r2SCAN predicts that C2 Mg1 Zr3 (space group #194) has a unit cell volume of 206.3 Å³, a number of atoms in the cell of 12 and a volume per atom of 17.19 Å³.

optPBE-vdW predicts that In2AlSb3 (space group Cm) has a unit cell volume of 330.3 Å³, a number of atoms in the cell of 12 and a volume per atom of 27.53 Å³.